Simulation summary

| formula | space group | functional | remark | K/G | longitudinal wave velocity [km/s] | shear sound velocity [km/s] | mean sound speed [km/s] | Debye characteristic temperature [K] | minimum lattice contribution to the thermal conductivity [W/(m K)] |
|---|---|---|---|---|---|---|---|---|---|
| Mn3B | I-4 | r2SCAN | metallic, and in good metals electrons carry most of the heat | 1.14 | 6.36 | 4.05 | 4.45 | 611 | 1.7 |
| InAsF6 | R-3 | r2SCAN | - | 2.82 | 2.63 | 1.29 | 1.45 | 174 | 0.47 |
| PdFe4W | F-43m | r2SCAN | metallic, and in good metals electrons carry most of the heat | 1.89 | 5.32 | 2.96 | 3.30 | 421 | 1.2 |